When CuAlI4 (space group P-43n, no. 218) is calculated with r²SCAN+rVV10, the unit cell volume (Z = 6) is 1645 Å³ and the volume per atom is 45.70 Å³. When TiVGe (space group I4/mmm, no. 139) is calculated with MACE-MPA-0 (machine-learned potential), the unit cell volume is 181.6 Å³ and the number of formula units Z is 4. We ran GGA-PBEsol on CdHgTe2 (space group P3m1, no. 156) and found that its unit cell volume is 137.5 Å³ and its number of formula units Z is 1. We ran GGA-PBEsol on SrYS2 (space group R-3m, no. 166) and found that its unit cell volume (hexagonal axes) is 274.7 Å³ and its number of atoms in the cell is 12.